Simulation summary

Q: What does r²SCAN+rVV10 give for TlCu3In6SiTe13 (R3)?
A: The total spin moment is 0.00 μB per formula unit.

Q: What does r²SCAN+rVV10 give for Li2Si6O13 (C2)?
A: The total spin moment is 0.00 μB/formula unit.

Task: estimate the optB86b-vdW result for 2H-MoTe2 (P63/mmc).
Answer: net moment per formula unit 0.00 μB

Task: estimate the r²SCAN+U result for RbMoO(PO4)Cl (P4/nmm).
Answer: magnetic moment per formula unit 0.00 μB

Task: estimate the r²SCAN result for orthorhombic FeMn2S4 (Imma, #74).
Answer: total moment μ_tot 4.00 μB per formula unit

Task: estimate the r²SCAN+U result for tetragonal MnYbO4 (I4_1/amd, #141).
Answer: total spin moment per formula unit 1.00 μB

Task: estimate the r²SCAN result for hexagonal Rh9La2B6 (P6/mmm, #191).
Answer: total magnetic moment 0.00 μB/formula unit

Task: estimate the r²SCAN result for orthorhombic Al2Rh5As (Pbam, #55).
Answer: total spin moment 0.00 μB per formula unit

Task: estimate the r²SCAN result for U4Zr5C9 (C2/m).
Answer: magnetic moment 0.00 μB per formula unit

Q: What does r²SCAN give for rhombohedral Mo2Ba3O9 (R-3m, #166)?
A: The total spin moment is 0.00 μB per formula unit.

Task: estimate the HSE06 result for tetragonal silicon diselenide (I-42d, #122).
Answer: net moment 0.00 μB/formula unit

Q: What does r²SCAN+U give for Sr2Ca3V3O13 (P-6)?
A: The net magnetic moment is 0.00 μB/formula unit.

Task: estimate the GGA-PBE result for orthorhombic Ni2Hf3Si3 (Cmcm, #63).
Answer: net magnetic moment 0.00 μB per formula unit

Task: estimate the r²SCAN result for monoclinic Ga4Au2ReMn (C2/m, #12) (remark: another spin order may be lower).
Answer: magnetic moment 3.71 μB/formula unit

Q: What does GGA-PBEsol give for AuNiO2 (P63/mmc)?
A: The magnetic moment is 0.69 μB/formula unit.

Q: What does r²SCAN give for cubic RuTlO3 (Pm-3m, #221)?
A: The total spin moment per formula unit is 0.00 μB.